Computed values

Q: What does r²SCAN give for monoclinic thallium molybdate (Tl2MoO4) [C2, No. 5]?
A: The maximum longitudinal piezoelectric stress coefficient is 0.41 C/m², the max. longitudinal piezo coefficient d is 15.2 pC/N, the highest shear-mode piezoelectric charge coefficient is 23.5 pC/N, the unsigned hydrostatic piezo coefficient d_h is 12.7 pC/N, the maximum longitudinal piezoelectric voltage coefficient is 94.0 mV m/N and the largest squared thickness coupling factor is 2.9 %.

Task: estimate the HSE result for Al_{i} in melt-quenched amorphous Al50N50 (at.%) (remark: this method failed its lab check in oxides; a learned potential made the glass; the carrier often lies away from the defect).
Answer: site-to-site spread (1σ) of the (+3/+1) transition level above the valence band maximum 0.67 eV

Q: What does HSE06+D3 give for cubic boron antimonide (BSb) [F-43m, No. 216]?
A: The calculated bandgap energy is 1.18 eV.

Q: What does HSE give for rhombohedral Mn2Fr3O8 [R-3m, No. 166]?
A: The max abs(m) in Mn atomic spheres is 0.50 μB.

Task: estimate the mBJ result for triclinic MnNaPO5 [P-1, No. 2].
Answer: max. atomic spin moment m_s 2.395 μB

Task: estimate the r²SCAN result for Sc4ZrZn [P4/mmm].
Answer: CIELAB lightness L* 75, CIELAB a* 4, yellowness (b*) 3 and chroma C* 5

Task: estimate the r²SCAN result for wurtzite CdSe [P63mc] (-2.25% uniaxial strain along [11-20], other dimensions held).
Answer: average nearest-neighbor distance 2.636 Å, shortest Cd–neighbor distance in the first coordination shell 2.636 Å and longest Cd–X distance (X = first-shell neighbor) 2.644 Å

Task: estimate the r2SCAN+rVV10 result for tetragonal Ag2Rb3Br7 [I4/mmm, No. 139].
Answer: wavelength of the dip in reflectivity 450 nm and reflectance at the dip 1 %